Calculated properties

According to HSE, Cd4GeSiO8 (P2/m) has a shortest distance from Si to its first shell of neighbours of 1.741 Å and a longest distance from Si to its first shell of neighbours of 1.911 Å.